Calculated properties

PdCd (P-6m2) by revPBE -> volume of the conventional unit cell (2 atoms) 36.74 Å³
monoclinic Cs3GeTeS3 (C2/m) by DFT-r2SCAN -> volume of the conventional unit cell 1335 Å³, number of formula units Z 4